We ran r2SCAN on PdPt9Sb2 (P4/mmm) and found that its energy above hull is 59 meV/atom, its cohesive energy is 5.16 eV/atom, its states at Fermi level is 0.69 per eV per atom, its unenhanced Sommerfeld coefficient is 19.4 mJ/(mol K²), its density is 18.05 g/cm³ and its formation energy with spin-orbit coupling is -0.106 eV/atom.
We ran r2SCAN on ZrCu₂Ga₂ (I4/mmm) and found that its energy above hull is 45 meV/atom, its cohesive energy is 4.19 eV/atom, its states at Fermi level is 0.37 per eV per atom, its unenhanced Sommerfeld coefficient is 4.30 mJ/(mol K²) and its density is 7.73 g/cm³.
We ran r2SCAN on Sc₆C₂NS₂ (C2/m) and found that its energy above hull is 6 meV/atom, its cohesive energy is 6.08 eV/atom, its states at Fermi level is 0.27 per eV per atom, its unenhanced Sommerfeld coefficient is 6.9 mJ/(mol K²) and its density is 3.57 g/cm³.
We ran r2SCAN on La₂Ni₄AlP₃ (P-4m2) and found that its energy above hull is 101 meV/atom, its cohesive energy is 5.00 eV/atom, its states at Fermi level is 0.46 per eV per atom, its unenhanced Sommerfeld coefficient is 10.9 mJ/(mol K²) and its density is 6.72 g/cm³.